Simulation summary

Co3Pt2PdNi2 [Pmmm], +2.4% uniaxial strain along [001] / r2SCAN / atomic volume: 13 Å^3/atom
Hg₂GeTe₄ [I4̄], (100)-plane biaxial strain: -2% / GAM / atomic volume: 37 Å^3/atom